{"compound": "Li5Mn3P4", "space_group": "I-42m, no. 121", "method": "r²SCAN", "volume of the conventional unit cell [Å³]": 388.3, "number of atoms in the cell": 24}
{"compound": "ε-VO(PO4)", "space_group": "Cc", "method": "r2SCAN+rVV10", "volume of the conventional unit cell [Å³]": 317.5, "number of atoms in the cell": 28, "volume per atom [Å³]": 11.34}
{"compound": "Al6Se5S", "space_group": "P3m1, no. 156", "method": "PET-OMat-S+D3(BJ) (machine-learned potential)", "volume of the conventional unit cell [Å³]": 287.4, "number of atoms in the cell": 12, "volume per atom [Å³]": 23.95}
{"compound": "P3Se4", "space_group": "R-3m", "method": "rVV10", "volume of the conventional unit cell (hexagonal axes) [Å³]": 455.4, "number of atoms in the cell": 21}
{"compound": "FeRu2Rh", "space_group": "I-4m2, no. 119", "method": "GGA-PBEsol", "remark": "not the ground state", "volume of the conventional unit cell (Z = 2) [Å³]": 102.7, "volume per atom [Å³]": 12.84}
{"compound": "FeMoO4", "space_group": "I41md", "method": "r2SCAN+U", "volume of the conventional unit cell (24 atoms) [Å³]": 262.3, "volume per atom [Å³]": 10.93}
{"compound": "MoGa12", "space_group": "Im-3m, no. 229", "method": "r²SCAN", "volume of the conventional unit cell [Å³]": 460.5, "number of atoms in the cell": 26}
{"compound": "Pt2AuIn3Sn3", "space_group": "P3m1, no. 156", "method": "r2SCAN+rVV10", "volume of the conventional unit cell (Z = 1) [Å³]": 201.8}
{"compound": "hafnium monosulfide", "space_group": "I41md, no. 109", "method": "r²SCAN", "volume of the conventional unit cell (Z = 4) [Å³]": 136.9, "volume per atom [Å³]": 17.11}
{"compound": "Mo2GaSi", "space_group": "P63/mmc, no. 194", "method": "r²SCAN", "volume of the conventional unit cell [Å³]": 128.8, "number of atoms in the cell": 8, "volume per atom [Å³]": 16.10}
{"compound": "Li2TiV2O6", "space_group": "P-1, no. 2", "method": "r2SCAN+U", "volume of the conventional unit cell [Å³]": 108.9, "number of formula units Z": 1}
{"compound": "ordered CdS0.25Se0.25Te0.5", "space_group": "I-42m, no. 121", "method": "PET-MAD-S 1.6 (machine-learned potential)", "volume of the conventional unit cell [Å³]": 496.2, "number of atoms in the cell": 16}